Computed values

## CsCeSnS4 (P21/m)
r2SCAN+rVV10 results
nearest-neighbour Sn–S distance: 2.36 Å
nearest-neighbour Ce–S distance: 2.88 Å
nearest-neighbour Cs–S distance: 3.37 Å

## NpU3Cs4S12 (Im-3m, no. 229), Mössbauer signal from 237Np nuclei
r2SCAN+rVV10 results
neptunium isomer shift referenced to NpAl2: -5 mm/s

## Al3ReCe2 (P63/mmc, no. 194)
r²SCAN results
Fermi-level density of states: 0.72 per eV per atom

## Co2FeAl (P4/mmm)
r²SCAN results
fractional change in magnetic moment per fractional change in volume: 0.40
K: 201 GPa

## CeK2CsBr8 (P2/m, no. 10)
r2SCAN+rVV10 results
V/N: 34.1 Å^3/atom

## AlIrTiMg (F-43m, no. 216)
PBEsol results
remark: without LO-TO splitting
ω_max(Γ): 371 cm⁻¹

## ScTeSe (Cmcm, no. 63), (010)-oriented surface, terminated by Te over ScSe
r2SCAN+rVV10 results
scalar surface stress ½ Tr f (positive if tensile): 1.5 N/m

## FeHfSrBaPN2H (Pmmn, no. 59)
r²SCAN results
D_calc: 6.21 g/cm3
cohesive energy E_c: 4.83 eV atom⁻¹

## CuNi2Sb (Fm-3m, no. 225), (110)-oriented surface, 8.3 Å film
PBEsol results
work function Φ: 4.67 eV

## Y2PtGa (P21/m)
r²SCAN results
spectral width of the hyperbolic regime: 0.00 eV
average interband contribution to Im(ε) in the 800–2500 nm range: 38

## SnAg3Sr2 (Pmc21, no. 26)
r²SCAN results
elastic constant C11: 98.6 GPa
elastic constant C12: 39.7 GPa
elastic constant C13: 20.0 GPa
elastic constant C22: 72.0 GPa
elastic constant C23: 30.1 GPa
elastic constant C33: 63.2 GPa

## Al2CuSbO6 (P-1, no. 2)
r2SCAN+rVV10 results
calculated lowest direct bandgap: 0.47 eV